First-principles data

We ran r2SCAN+rVV10 on δ-NbN(100)/cubic ZnFe₂O₄(100) and found that its minimum interfacial distance is 1.74 angstrom and its interface dipole Δ is -2.61 eV.
We ran r²SCAN on the (100) surface of strontium platinum gallium germanide SrPt₂GaGe (space group P4/nmm) (8.6 Å slab) and found that its specific surface energy is 0.9 J/m2.
We ran r²SCAN on La2TiIr3Ge4 (space group P-4m2) and found that its La 5d partial density of states at the Fermi level per eV per La atom is 0.63, its La 4f partial density of states at the Fermi level per eV per La atom is 0.12, its Ti 3d partial density of states at the Fermi level per eV per Ti atom is 1.33, its Ir 5d partial density of states at the Fermi level per eV per Ir atom is 0.61, its Ge 4s partial density of states at the Fermi level per eV per Ge atom is 0.042 and its Ge 4p partial density of states at the Fermi level per eV per Ge atom is 0.38.
When HfTi₂SiC₄ (space group P3m1) ((0001) biaxial strain, ε = -0.8%) is calculated with DD-RSH-CAM, the calculated bandgap energy is 1.2 eV.